Computed values

beta-Ga₂O₃ in C2/m, Be incorporated on the Ga sublattice complexed with N incorporated on the O sublattice by HSE06 (remark: Be_Ga–N_O(+2) has rearranged away from the named sites; the host may rearrange around Be_Ga–N_O(+2); the host may rearrange around Be_Ga–N_O(+3)) -> transition level above valence band (+3/+2) 1.37 eV, transition level below conduction band (+3/+2) 2.81 eV
Na₂TlHoBr₆ in R3 by HSE06 (remark: 4f levels left out) -> calculated least direct gap 4.92 eV, calculated band gap with spin-orbit coupling 4.52 eV, calculated least direct gap with spin-orbit coupling 4.59 eV
Zr₂CuSb₃ in P-4m2, (001) surface plane, Sb-terminated, with Zr beneath by r²SCAN -> work function 4.66 eV
FeIr₃Zn₂ in Cmmm, neutral Zn antisite on the Fe site, 36 atoms per supercell by GGA-PBEsol -> density of states within about 0.4 eV of the Fermi level 0.650 states/eV per atom, spin polarisation near the Fermi level 22.52 %, net spin moment of the cell 18.95 μB, largest spin moment on one atom 2.964 μB
RbAgSe in P63/mmc, on the lattice of RbAgS by MN15 -> calculated smallest direct gap 2.435 eV
Sc3AlO6 in Ia-3 by HSE06 -> calculated least direct gap 4.81 eV
PtAl (110)/hexagonal C (0001) by r²SCAN+rVV10 -> work of separation 0.380 J/m², shortest distance across 3.08 Å, contact potential 0.461 eV
C28H40Cl4N2Nb in P1 by r²SCAN+rVV10 -> magnetisation 0.016 T
amorphous zinc gallium oxide (Ga/(Zn+Ga) = 0.37) by r²SCAN+rVV10 (remark: a learned potential made the glass) -> density 5.29 g/cm³
LaYC₄ in C2/m by r²SCAN -> electrons per atom (filled shells, C 2p) 3.0, band centre from the Fermi level (filled shells, C 2p) -4.75 eV
Sr₂ZnF₂ in I4/mmm by r²SCAN -> shear modulus 17 GPa, Young's modulus 43 GPa
FeNiPt in Cc by r²SCAN -> field gradient Vzz (Fe) 2.15 ×10²¹ V/m², field gradient's asymmetry (Fe) 0.74, field gradient Vzz (Ni) 3.29 ×10²¹ V/m², field gradient's asymmetry (Ni) 0.25, quadrupole coupling size (Ni) 12.9 MHz, highest NQR line (Ni) 6.50 MHz
RbNaNiP2 in Cmcm by r²SCAN+SOC -> valence spin splitting 0.00 meV, valence spin splitting coefficient α 0.00 eV Å, conduction spin splitting 0.00 meV, conduction spin splitting coefficient α 0.00 eV Å
TiOsGe in Ima2, (110) surface by r²SCAN -> surface energy 2.05 J/m2
Ca₃GeO₅ in P-43m, (001) plane strained biaxially by -1% by rigid-ion Morse (force field) -> volume 14.8 Å³/atom
NaCeMgCl₆ in P-31c by r²SCAN+U -> distance to the next valence band of its spin 0.00 eV, distance to the valence top of the other spin 1.90 eV
Tl₂Cu₂STe in Amm2 by r²SCAN -> calculated band gap 0.53 eV
Ge₇Si₉ in Pm, Ga incorporated on the Ge sublattice, 1a site at x = 0.63, y = 0, z = 0.63, growth conditions giving the lowest defect formation energy by r²SCAN with HSE06 band edges -> formation energy with Fermi level at valence band top (charge 0) 0.56 eV, formation energy with Fermi level at valence band top (charge -1) 0.58 eV
Cu₂MoSe₄ in P-42m, N incorporated on the Se sublattice by r²SCAN+rVV10 with HSE06 band edges -> transition level above valence band (0/-1) 0.61 eV, transition level below conduction band (0/-1) 0.75 eV
Cu₂AsSeS₂ in Cmc2₁ by r²SCAN -> field gradient Vzz (Cu) 3.22 ×10²¹ V/m², field gradient's asymmetry (Cu) 0.53, quadrupole coupling size (Cu) 17.1 MHz, highest NQR line (Cu) 8.95 MHz, field gradient Vzz (As) -13.3 ×10²¹ V/m², field gradient's asymmetry (As) 0.29
CuCd(SeO₃)₂ in P2₁/c by r²SCAN+U -> mean Bader basin volume (Cu) 10.9 Å³, mean Bader basin volume (Cd) 15.2 Å³, mean Bader basin volume (Se) 15.5 Å³, mean Bader basin volume (O) 14.3 Å³
MgO (100) grown on AlN (10-10) by r²SCAN+rVV10 with HSE06 band edges -> valence offset (film less substrate) -1.10 eV, conduction offset (film less substrate) -0.0528 eV [experiment: the interface of AlN with MgO: valence band offset = 0.2 eV (AlN's edge is the higher, film, XPS), conduction band offset = 1.5 eV (MgO's edge is the higher, film, XPS)]
In₂Al₄P₃As₃ in P3m1, Sb incorporated on the P sublattice (site 3 of 3), 1 in every 12 substituted by GGA-PBEsol -> calculated widest gap near the Fermi level 0.824 eV, calculated gap between filled and empty levels 0.824 eV
P in Imma by r²SCAN -> absorption of a small sphere in water (400 to 700 nm) 6.2 μm²/μm³, absorption of a small sphere in water (700 to 1350 nm) 1.8 μm²/μm³